With r²SCAN, we obtain for Ca2Rh4Ge3Sb (P-4m2) a mean atomic volume of 18.6 Å³ per atom.